two-layer MgB<sub>2</sub>Se<sub>6</sub> / r2SCAN+rVV10 / normal traction–separation stiffness 47.8 GPa/nm / shear stiffness 8.05 GPa/nm / van der Waals gap (nucleus to nucleus) 2.42 Å